According to PET-OMat-S (machine-learned potential), Pt2CoSi [Fmmm] has a cell volume of 435.1 Å³ and a number of atoms in the cell of 32. At the GGA-PBEsol level, VWN2 [Imm2] shows a cell volume of 74.60 Å³, a number of formula units Z of 2 and a volume per atom of 9.325 Å³. According to r²SCAN+rVV10, Ba2MgS3 [Pnma] has a cell volume (Z = 4) of 661.0 Å³. According to GGA-PBE, hexagonal Ni2In [P63/mmc] has a cell volume of 84.91 Å³ and a number of atoms in the cell of 6. At the r²SCAN level, Cu4Ag2Al9 [C2] shows a cell volume of 439.6 Å³, a number of formula units Z of 2 and a volume per atom of 14.65 Å³. At the r²SCAN+rVV10 level, LaZn3P3 [R3m] shows a cell volume (hexagonal axes) of 423.4 Å³ and a number of atoms in the cell of 21. At the PET-OMat-S (machine-learned potential) level, TaW2Si6 [C2/m] shows a cell volume of 252.5 Å³ and a number of formula units Z of 2. At the r²SCAN level, In8GaPb2 [C2/m] shows a cell volume (Z = 2) of 588.5 Å³ and a volume per atom of 26.75 Å³. According to rev-vdW-DF2, MoReS4 [P-6m2] has a cell volume of 106.0 Å³, a number of formula units Z of 1 and a volume per atom of 17.67 Å³. At the SevenNet-0+D3(BJ) (machine-learned potential) level, CaZnOSe [P63mc] shows a cell volume (Z = 2) of 147.9 Å³. According to GGA-PBEsol, HfNbN2 [Pmmn] has a cell volume of 87.14 Å³ and a number of formula units Z of 2. At the r²SCAN+rVV10 level, Sc3UZrS5 [R3m] shows a cell volume (hexagonal axes, Z = 3) of 548.1 Å³ and a volume per atom of 18.27 Å³. According to r²SCAN, Cs2NaCmF6 [Fm-3m] has a cell volume of 770.0 Å³, a number of atoms in the cell of 40 and a volume per atom of 19.25 Å³. According to PBE+D3, rhombohedral Bi2Se3 [R-3m] has a cell volume (hexagonal axes) of 434.8 Å³ and a number of formula units Z of 3. At the DFT-LDA level, La2NiSi3 [P-6m2] shows a cell volume of 119.4 Å³ and a number of formula units Z of 1. According to GGA-PBEsol, YHfN2 [P4/mmm] has a cell volume of 50.40 Å³, a number of formula units Z of 1 and a volume per atom of 12.60 Å³. According to SevenNet-l3i5 (machine-learned potential), Fe10InSn [C2/m] has a cell volume of 317.4 Å³ and a number of formula units Z of 2. At the HSE level, MnZrO3 [R3c] shows a cell volume (hexagonal axes) of 363.3 Å³, a number of atoms in the cell of 30 and a volume per atom of 12.11 Å³. At the r²SCAN level, MgTi3CN3 [Pm-3m] shows a cell volume of 77.12 Å³, a number of formula units Z of 1 and a volume per atom of 9.640 Å³. According to HSE, Li2ZnBr4 [I-4] has a cell volume of 391.9 Å³ and a number of formula units Z of 2. At the GGA-PBEsol level, CaGa4 [Fmmm] shows a cell volume of 392.2 Å³, a number of atoms in the cell of 20 and a volume per atom of 19.61 Å³. According to r²SCAN, RuRh4Pt4 [I4/mmm] has a cell volume of 259.0 Å³ and a number of atoms in the cell of 18. According to SevenNet-l3i5 (machine-learned potential), AgSbTe [Pnma] has a cell volume of 399.6 Å³ and a number of formula units Z of 4. At the GGA-PBEsol level, ZrNbC [P4/nmm] shows a cell volume (Z = 4) of 175.6 Å³. At the PBEsol+D3 level, Sn2Si5C [Cmm2] shows a cell volume of 320.5 Å³ and a number of formula units Z of 2. At the SCAN level, HfPd2In [P4/mmm] shows a cell volume of 69.33 Å³ and a number of formula units Z of 1. According to r²SCAN, Ba6Au3AsP2 [Immm] has a cell volume (24 atoms) of 742.1 Å³ and a volume per atom of 30.92 Å³. At the revPBE level, Sr [Fm-3m] shows a cell volume (4 atoms) of 202.2 Å³. At the r²SCAN level, MgWSi2 [P4/mmm] shows a cell volume (4 atoms) of 61.84 Å³. At the PBE0 level, half-Heusler TiCoSb [F-43m] shows a cell volume of 196.4 Å³ and a number of atoms in the cell of 12. At the r²SCAN+rVV10+SOC level, TlCu3O2 [P2] shows a cell volume (12 atoms) of 187.6 Å³. At the r²SCAN level, SbAs3Ag4Se8 [R-3m] shows a cell volume (hexagonal axes) of 1059 Å³ and a number of formula units Z of 3.